Computed values

| Crystal | Space group | System | Method | Remark | Result |
|---|---|---|---|---|---|
| tetragonal Co₄PtIn₅ | P4/mmm | - | r2SCAN | - | DOS(EF) 0.44 per eV per atom |
| orthorhombic NdClF₂ | Cmcm | - | HSE06 | 4f levels left out | theoretical minimum direct energy gap 6.72 eV |
| orthorhombic Tl₂SnO₃ | Pnma | - | r2SCANh | - | electronic dielectric constant 6.12; wavenumber of the lowest optical phonon at the Γ point 24 1/cm; highest Γ-point phonon frequency including LO–TO splitting 596 1/cm |
| orthorhombic MgTe₂O₅ | Pbcn | O vacancy, defect on 8d at 0.19, 0.21, 0.18, under the growth conditions where it forms most easily | r2SCAN with HSE06 band edges | further charges may be stable | defect formation energy at the valence band maximum (q = +2) -0.85 eV; defect formation energy at the valence band maximum (q = +1) 0.28 eV; defect formation energy at the valence band maximum (q = 0) 1.39 eV |
| Sc2InAlN4 | R-3m | - | PBEsol | - | conduction-band effective mass 0.52 m0 |
| tetragonal Ta₅W₄Al | P4/mmm | - | EAM (force field) | - | volume 17.1 Å³/atom |
| trigonal Ca₃Al₃NbSi₂O₁₄ | P321 | - | r2SCAN | - | axial thermal expansivity (1/a)(da/dT) at room temperature 8.9 ppm/°C; coefficient of linear thermal expansion (CLTE) parallel to b at room temperature 8.9 ppm/°C; linear thermal expansion coefficient along the c axis at room temperature 6.1 ppm/°C |
| orthorhombic CsZnAlAs₂ | Cmme | - | r2SCAN+rVV10 | - | shear modulus μ 14.0 GPa; Young's modulus 35.4 GPa; lateral contraction ratio ν 0.26; ρ_calc 4.43 g/cm³; bulk modulus 24.5 GPa; universal anisotropy index (5G_V/GR + KV/KR − 6) 0.34 |